DFT results

SeSiU in I4/mmm
functional: r2SCAN
mean Bader effective charge QB of U: 1.66 e
mean Bader effective charge QB of Si: -0.61 e
mean Bader effective charge QB of Se: -1.05 e

Ca5Mg2 in R-3m
functional: r2SCAN
mean Bader effective charge QB of Ca: 0.98 e
mean Bader effective charge QB of Mg: -2.44 e

BaHgF6 in R-3m
functional: r2SCAN
mean Bader effective charge QB of Ba: 1.78 e
mean Bader effective charge QB of Hg: 1.80 e
mean Bader effective charge QB of F: -0.60 e

Ba2CaBi2CuF14 in C2/c
functional: r2SCAN+U
mean Bader effective charge QB of Ba: 1.76 e
mean Bader effective charge QB of Ca: 1.70 e
mean Bader effective charge QB of Bi: 2.23 e
mean Bader effective charge QB of Cu: 1.43 e
mean Bader effective charge QB of F: -0.79 e

LaMgCu10 in Pmmm
functional: r2SCAN
mean Bader effective charge QB of La: 1.48 e
mean Bader effective charge QB of Mg: 1.59 e
mean Bader effective charge QB of Cu: -0.31 e

RbH2PO4·H2O in P2_1/c
functional: r2SCAN
mean Bader effective charge QB of Rb: 0.91 e
mean Bader effective charge QB of H: 0.64 e
mean Bader effective charge QB of P: 3.86 e
mean Bader effective charge QB of O: -1.46 e

HoK2PmTe4 in P2/m
functional: r2SCAN+rVV10
mean Bader effective charge QB of K: 0.79 e
mean Bader effective charge QB of Pm: 1.78 e
mean Bader effective charge QB of Ho: 1.81 e
mean Bader effective charge QB of Te: -1.29 e

LiO5TiV in C2/c
functional: r2SCAN
mean Bader effective charge QB of Li: 0.93 e
mean Bader effective charge QB of Ti: 2.39 e
mean Bader effective charge QB of V: 2.29 e
mean Bader effective charge QB of O: -1.12 e

Ba7BrClF12 in P-6
functional: r2SCAN
mean Bader effective charge QB of Ba: 1.69 e
mean Bader effective charge QB of Br: -0.78 e
mean Bader effective charge QB of Cl: -0.82 e
mean Bader effective charge QB of F: -0.85 e

Ge2Hf3P in Immm
functional: r2SCAN
mean Bader effective charge QB of Hf: 1.69 e
mean Bader effective charge QB of Ge: -1.64 e
mean Bader effective charge QB of P: -1.79 e

C12H21F2NO3S in P2_1
functional: r2SCAN+rVV10
mean Bader effective charge QB of C: 0.28 e
mean Bader effective charge QB of H: 0.07 e
mean Bader effective charge QB of O: -1.25 e
mean Bader effective charge QB of N: -1.36 e
mean Bader effective charge QB of S: 1.73 e
mean Bader effective charge QB of F: -0.69 e

BiNa2SbSe4 in I-4m2
functional: r2SCAN+rVV10
mean Bader effective charge QB of Na: 0.85 e
mean Bader effective charge QB of Bi: 1.17 e
mean Bader effective charge QB of Sb: 1.00 e
mean Bader effective charge QB of Se: -0.97 e

Ag3Al2Ba in Cmcm
functional: r2SCAN
mean Bader effective charge QB of Ba: 1.27 e
mean Bader effective charge QB of Ag: -1.09 e
mean Bader effective charge QB of Al: 1.01 e

Zr2Mo4C3As3 in C2/c
functional: r2SCAN
mean Bader effective charge QB of Zr: 1.80 e
mean Bader effective charge QB of Mo: 1.07 e
mean Bader effective charge QB of C: -1.66 e
mean Bader effective charge QB of As: -0.97 e

C8H9F8N4NiSb in P4/nmm
functional: r2SCAN+rVV10
mean Bader effective charge QB of Ni: 1.34 e
mean Bader effective charge QB of Sb: 3.39 e
mean Bader effective charge QB of C: 0.57 e
mean Bader effective charge QB of N: -1.30 e
mean Bader effective charge QB of H: 0.21 e
mean Bader effective charge QB of F: -0.74 e

Pd3AuZn6 in P21/m
functional: r2SCAN
mean Bader effective charge QB of Pd: -0.53 e
mean Bader effective charge QB of Au: -0.68 e
mean Bader effective charge QB of Zn: 0.38 e